{"compound": "Sr2SbI", "space_group": "R-3m", "method": "DFT-PBEsol", "elastic constant C13 [GPa]": 15.91, "elastic constant C33 [GPa]": 32.19, "elastic constant C44 [GPa]": 15.52, "Poisson's ratio (Hill average)": 0.253, "longitudinal speed of sound in a polycrystal [km/s]": 3.083, "transverse speed of sound in a polycrystal [km/s]": 1.772}
{"compound": "trigonal CdTiWO6", "space_group": "#149", "method": "DFT-PBEsol", "elastic constant C13 [GPa]": 76.28, "elastic constant C33 [GPa]": 135.0, "elastic constant C44 [GPa]": 38.28, "Poisson's ratio (Hill average)": 0.323, "longitudinal speed of sound in a polycrystal [km/s]": 5.437, "transverse speed of sound in a polycrystal [km/s]": 2.778}
{"compound": "tetragonal Fe4Rh5Zn", "space_group": "#123", "method": "DFT-PBEsol", "elastic constant C13 [GPa]": 181.6, "elastic constant C33 [GPa]": 300.1, "elastic constant C44 [GPa]": 126.4, "largest spin moment on one atom [μB]": 3.209, "Poisson's ratio (Hill average)": 0.316, "longitudinal speed of sound in a polycrystal [km/s]": 5.816}
{"compound": "TaVMoS6", "space_group": "P3m1", "method": "rVV10", "elastic constant C13 [GPa]": 13.06, "elastic constant C33 [GPa]": 52.79, "elastic constant C44 [GPa]": 12.24, "largest spin moment on one atom [μB]": 0.810, "Poisson's ratio (Hill average)": 0.259}
{"compound": "rhombohedral RbIBr2", "space_group": "#166", "method": "DFT-HSE06", "elastic constant C13 [GPa]": 5.03, "elastic constant C33 [GPa]": 13.86, "elastic constant C44 [GPa]": 4.37, "Poisson's ratio (Hill average)": 0.384, "longitudinal speed of sound in a polycrystal [km/s]": 1.684, "transverse speed of sound in a polycrystal [km/s]": 0.730}
{"compound": "tetragonal Ni9ZnSn2", "space_group": "#123", "method": "DFT-PBEsol", "elastic constant C13 [GPa]": 161.8, "elastic constant C33 [GPa]": 249.7, "elastic constant C44 [GPa]": 115.3, "largest spin moment on one atom [μB]": 0.420, "Poisson's ratio (Hill average)": 0.315, "longitudinal speed of sound in a polycrystal [km/s]": 5.592}
{"compound": "tetragonal CuCd2GaTe4", "space_group": "#82", "method": "DFT-PBEsol", "elastic constant C13 [GPa]": 39.97, "elastic constant C33 [GPa]": 62.15, "elastic constant C44 [GPa]": 26.20, "Poisson's ratio (Hill average)": 0.324, "longitudinal speed of sound in a polycrystal [km/s]": 3.510, "transverse speed of sound in a polycrystal [km/s]": 1.790}
{"compound": "trigonal ScGaAlN3", "space_group": "#164", "method": "DFT-PBEsol", "elastic constant C13 [GPa]": 89.37, "elastic constant C33 [GPa]": 523.6, "elastic constant C44 [GPa]": 145.5, "Poisson's ratio (Hill average)": 0.217, "longitudinal speed of sound in a polycrystal [km/s]": 9.185, "transverse speed of sound in a polycrystal [km/s]": 5.522}
{"compound": "rhombohedral KRhSe2", "space_group": "#160", "method": "DFT-PBEsol", "elastic constant C13 [GPa]": 34.74, "elastic constant C33 [GPa]": 76.53, "elastic constant C44 [GPa]": 25.19, "Poisson's ratio (Hill average)": 0.285, "longitudinal speed of sound in a polycrystal [km/s]": 4.185, "transverse speed of sound in a polycrystal [km/s]": 2.295}
{"compound": "tetragonal HfIn2Sn", "space_group": "#119", "method": "HISS", "elastic constant C13 [GPa]": 56.58, "elastic constant C33 [GPa]": 147.2, "elastic constant C44 [GPa]": 29.62, "Poisson's ratio (Hill average)": 0.316, "longitudinal speed of sound in a polycrystal [km/s]": 3.718, "transverse speed of sound in a polycrystal [km/s]": 1.927}
{"compound": "tetragonal NaLi2AgI4", "space_group": "#121", "method": "DFT-PBEsol", "elastic constant C13 [GPa]": 15.79, "elastic constant C33 [GPa]": 19.16, "elastic constant C44 [GPa]": 5.55, "Poisson's ratio (Hill average)": 0.403, "longitudinal speed of sound in a polycrystal [km/s]": 2.365, "transverse speed of sound in a polycrystal [km/s]": 0.955}
{"compound": "tetragonal RuPt4Ni3", "space_group": "#139", "method": "DFT-r2SCAN", "elastic constant C13 [GPa]": 173.9, "elastic constant C33 [GPa]": 317.7, "elastic constant C44 [GPa]": 128.4, "largest spin moment on one atom [μB]": 1.190, "Poisson's ratio (Hill average)": 0.307, "longitudinal speed of sound in a polycrystal [km/s]": 4.652}
{"compound": "Mn4Fe2GeSi", "space_group": "P-4m2", "method": "DFT-PBEsol", "remark": "doubtful", "elastic constant C13 [GPa]": 183.0, "elastic constant C33 [GPa]": 356.9, "elastic constant C44 [GPa]": 175.9, "largest spin moment on one atom [μB]": 2.357, "Poisson's ratio (Hill average)": 0.267, "longitudinal speed of sound in a polycrystal [km/s]": 7.121}
{"compound": "rhombohedral CuCrTe2", "space_group": "#166", "method": "DFT-r2SCAN", "elastic constant C13 [GPa]": 34.23, "elastic constant C33 [GPa]": 182.6, "elastic constant C44 [GPa]": 2.84, "largest spin moment on one atom [μB]": 3.276, "Poisson's ratio (Hill average)": 0.378}
{"compound": "PdNi3", "space_group": "I4/mmm", "method": "DFT-r2SCAN", "elastic constant C13 [GPa]": 164.1, "elastic constant C33 [GPa]": 287.7, "elastic constant C44 [GPa]": 111.1, "largest spin moment on one atom [μB]": 0.873, "Poisson's ratio (Hill average)": 0.314, "longitudinal speed of sound in a polycrystal [km/s]": 5.667}
{"compound": "tetragonal Rb5NaO2Te", "space_group": "#123", "method": "HISS", "elastic constant C13 [GPa]": 15.53, "elastic constant C33 [GPa]": 28.54, "elastic constant C44 [GPa]": 5.26, "Poisson's ratio (Hill average)": 0.333, "longitudinal speed of sound in a polycrystal [km/s]": 3.041, "transverse speed of sound in a polycrystal [km/s]": 1.520}
{"compound": "AcAgOSe", "space_group": "P4/nmm", "method": "DFT (LDA)", "elastic constant C13 [GPa]": 60.16, "elastic constant C33 [GPa]": 87.16, "elastic constant C44 [GPa]": 39.20, "Poisson's ratio (Hill average)": 0.294, "longitudinal speed of sound in a polycrystal [km/s]": 3.826, "transverse speed of sound in a polycrystal [km/s]": 2.065}